Rh3CuB2 [C2/m]
functional: r²SCAN
principal EFG component V_zz at the Cu site: 0.35 ×10²¹ V/m²
asymmetry parameter of the electric field gradient at Cu: 0.82
magnitude of the Cu quadrupole coupling constant: 1.85 MHz
highest-frequency Cu NQR line: 1.03 MHz

Heusler GaPd2Sc
functional: r²SCAN
colour parameter L*: 68
CIELAB a*: 21
b* (CIELAB color): 7
C* value in CIELAB color space: 22

C5H4ClNO3S [P21/c]
functional: r2SCAN+rVV10
DOS effective mass m_d* of the conduction band: 2.4 m_0
CB effective density of states at 300 K: 9.1e+19 cm^-3
energy distance from the lowest conduction band to the next: 0.00 eV
m_h*: 25 m_0
density-of-states mass m_d* for holes: 19 m_0
N_v at 300 K: 2e+21 cm^-3

ZnFe3(P2O7)2 [P21/c]
functional: HSE
computed band-gap energy: 3.22 eV

Y3PtZn3Si2 [P-62m]
functional: r²SCAN
compression modulus: 94 GPa

CaCoGa6 intermetallic [P4/mmm]
functional: r²SCAN
real part of the relative permittivity at 633 nm: 6.6
ε_2 at 633 nm: 25

Nb2BS [P63/mmc]
functional: r²SCAN
ħω_p: 5.01 eV
Fermi velocity v_F (rms): 6.56 ×10⁵ m/s
interconnect figure of merit ρλ: 13.2 ×10⁻¹⁶ Ω m²
ħω_p,min: 4.43 eV
largest principal plasma frequency: 5.27 eV
ρλ product along the best axis: 11.6 ×10⁻¹⁶ Ω m²

WBO4 [I41/amd]
functional: HSE
computed smallest valence-to-conduction band separation at the same k-point: 2.49 eV
computed energy gap including spin-orbit interaction: 1.90 eV

CdZn3O4 [P3m1]
functional: HSE06 + SOC
intrinsic a-axis conductivity normalised by the relaxation time τ at 900 K: 0.00023 ×10¹⁸ per Ω m s
c-axis electrical conductivity per relaxation time σ/τ of the undoped material at 900 K: 0.00022 ×10¹⁸ per Ω m s

PrAgAl2 intermetallic [R-3m]
functional: r²SCAN
compression modulus: 83 GPa

barium ruthenium iridium oxide BaRuIrO6 [P312], calculated at 300 K
functional: r²SCAN
median group velocity v_g of the heat carriers in the direction of maximum thermal conductivity: 1.9 km s⁻¹
median relaxation time τ of the heat carriers in the direction of maximum thermal conductivity: 8.0 ps

Li2PaPt2 intermetallic [R-3m]
functional: r²SCAN
colour parameter L*: 77
CIELAB a*: -5
b* (CIELAB color): -2
C* value in CIELAB color space: 5